Task: estimate the PBEsol result for Ti9Pt7N2 (space group Pm-3m).
Answer: unit cell volume (36 atoms) 505.4 Å³

Q: What does r²SCAN give for rhombohedral Na₄Si₂As₂O₃ (space group R32)?
A: The conventional cell volume (hexagonal axes) is 603.9 Å³ and the number of formula units Z is 3.

Task: estimate the LAK result for tetragonal Na₅Al₃F₁₄ (space group P4/mnc).
Answer: unit cell volume 492.4 Å³ and number of formula units Z 2

Task: estimate the r²SCAN result for rhombohedral AcRhH₆ (space group R-3m).
Answer: volume of the conventional unit cell (hexagonal axes) 242.9 Å³ and number of atoms in the cell 24

Q: What does r²SCAN give for Mg2Zn5S5Se2 (space group Cm)?
A: The cell volume V is 595.5 Å³ and the number of formula units Z is 2.

Q: What does r²SCAN give for orthorhombic MgBeTe₂ (space group Pna2₁)?
A: The volume of the conventional unit cell (Z = 4) is 444.8 Å³.

Q: What does r²SCAN+rVV10 give for monoclinic Ag₅InO₄ (space group P2/m)?
A: The volume of the conventional unit cell is 136.5 Å³, the number of formula units Z is 1 and the volume per atom is 13.65 Å³.

Q: What does r²SCAN give for monoclinic Ca₃GeSi₂O₉ (space group C2/c)?
A: The cell volume (Z = 4) is 811.8 Å³.

Q: What does LDA give for CdHg3Zn4Te8 (space group P3m1)?
A: The conventional cell volume (16 atoms) is 488.2 Å³.

Q: What does PBE give for orthorhombic NaSc₃HgSb₂As₂ (space group Cmm2)?
A: The cell volume is 548.6 Å³, the number of atoms in the cell is 18 and the volume per atom is 30.48 Å³.

Task: estimate the r²SCAN result for HfNb3S6 (space group P6322).
Answer: unit cell volume (Z = 2) 376.0 Å³

Q: What does rSCAN give for Cd2HgSTe2 (space group I-4m2)?
A: The cell volume (Z = 2) is 381.8 Å³.

Q: What does r²SCAN give for monoclinic Ba₂GeP₂ (space group P2₁/c)?
A: The unit cell volume is 599.2 Å³, the number of atoms in the cell is 20 and the volume per atom is 29.96 Å³.

Q: What does r²SCAN+rVV10 give for hexagonal Sc₂V₃Sb₄ (space group P6₃/mmc)?
A: The unit cell volume is 387.4 Å³ and the number of atoms in the cell is 18.

Task: estimate the r²SCAN result for cubic Na₂LiSb (space group F-43m).
Answer: volume of the unit cell 367.3 Å³ and number of atoms in the cell 16

Task: estimate the r²SCAN result for orthorhombic ReRuOs₂ (space group Pmm2).
Answer: cell volume 56.12 Å³ and number of atoms in the cell 4

Task: estimate the r²SCAN result for orthorhombic Sr₃CaSn₁₆ (space group Imm2).
Answer: unit-cell volume 1145 Å³ and number of formula units Z 2

Q: What does HSE06 give for trigonal Li₂SnN₂ (space group P-3m1)?
A: The unit cell volume (Z = 1) is 49.30 Å³.

Task: estimate the r²SCAN result for tetragonal Li₂CN₂ (space group I4/mmm).
Answer: volume of the conventional unit cell (10 atoms) 116.4 Å³

Q: What does PBEsol give for monoclinic FeCo₄Pd₃ (space group Pm)?
A: The volume of the unit cell is 98.54 Å³, the number of atoms in the cell is 8 and the volume per atom is 12.32 Å³.

Task: estimate the r²SCAN+rVV10 result for rhombohedral KCrSe₂ (space group R-3m).
Answer: conventional cell volume (hexagonal axes, Z = 3) 277.4 Å³

Q: What does PBEsol give for rhombohedral ordered Mg₀.₄Zn₀.₆S₀.₈Se₀.₂ (space group R3m)?
A: The unit cell volume (hexagonal axes) is 634.3 Å³ and the number of atoms in the cell is 30.

Task: estimate the r²SCAN result for tetragonal Ca₂Pd₃AuSn₄ (space group P-4m2).
Answer: unit-cell volume (10 atoms) 227.1 Å³ and volume per atom 22.71 Å³

Task: estimate the r²SCAN result for hexagonal Sc₆RuTe₂ (space group P-62m).
Answer: unit-cell volume 198.7 Å³ and number of formula units Z 1

Task: estimate the BEEF-vdW result for NbWMo4 (space group Cmmm).
Answer: unit cell volume 195.2 Å³ and number of formula units Z 2

Task: estimate the MS2 result for tetragonal InGa₃Sb₄ (space group P-4m2).
Answer: cell volume 239.4 Å³ and number of formula units Z 1

Task: estimate the r²SCAN result for rhombohedral ordered Ca₂PCl₀.₅I₀.₅ (space group R-3m).
Answer: cell volume (hexagonal axes, 24 atoms) 663.8 Å³

Task: estimate the PET-OMAD-S (machine-learned potential) result for rhombohedral Ga₅Al₂P₄As₃ (space group R3m).
Answer: cell volume (hexagonal axes, Z = 3) 893.3 Å³

Task: estimate the SOGGA result for KLuS2 (space group R-3m).
Answer: volume of the unit cell (hexagonal axes, Z = 3) 285.5 Å³

Task: estimate the r²SCAN result for LaAlSiO5 (space group P31).
Answer: unit cell volume 310.1 Å³ and number of formula units Z 3

Q: What does LDA give for tetragonal ZrTiPd (space group I4mm)?
A: The volume of the unit cell (Z = 2) is 101.9 Å³.

Q: What does PBEsol give for hexagonal Zr₃Ag₂AuAl₃ (space group P-62m)?
A: The unit-cell volume (Z = 1) is 164.3 Å³.